Calculated properties

Mg2CdTe3 in Cc, temperature: 300, mass of: Cd, mass: 24.3 by Boltzmann equation in the hybrid HSE06, with Cd's mass set to 24.3 -> HSE06 Boltzmann-transport mean phonon thermal conductivity at 300 K with mass substitution on one element 12.16 W/(m K), largest principal value of the HSE06 BTE lattice thermal conductivity tensor at 300 K after mass substitution on one element 12.75 W/(m K), lowest directional κ<sub>L</sub> at 300 K from the HSE06 phonon Boltzmann transport equation with one element's mass modified 11.85 W/(m K), κ<sub>L</sub>,max/κ<sub>L</sub>,min at 300 K (HSE06 phonon BTE, mass of one element altered) 1.08, average isotopically pure lattice thermal conductivity at 300 K (BTE, HSE06, atomic mass of one element changed) 12.50 W/(m K), mean relative phonon linewidth at 300 K (BTE, HSE06, one element's mass changed) 1.18 %